1. Sc2TiPt3 (Cmmm, No. 65): r²SCAN cell volume (Z = 2) 207.4 Å³
2. PrCr4Al8 (I4/mmm): r²SCAN unit cell volume (Z = 2) 433.4 Å³
3. LiLaTi2O6 (R3, No. 146): HSE unit cell volume (hexagonal axes) 339.0 Å³, number of atoms in the cell 30
4. ordered Mg0.5Zn0.5Br2 (Cmmm, No. 65): GGA-PBE unit cell volume 331.2 Å³, number of atoms in the cell 12
5. TiMoSi2 (P21/m, No. 11): optB88-vdW unit cell volume (8 atoms) 118.5 Å³
6. Rh2PtTi4 (R-3m, No. 166): GGA-PBEsol volume of the unit cell (hexagonal axes, Z = 3) 330.5 Å³
7. ordered Al0.5In0.5P0.25As0.25Sb0.5 (Fmm2, No. 42): MACE-MPA-0 (machine-learned potential) cell volume 911.5 Å³, number of atoms in the cell 32
8. Be2Ge2PSbAs2 (P1, No. 1): MACE-MPA-0 (machine-learned potential) volume of the unit cell 332.2 Å³, number of formula units Z 2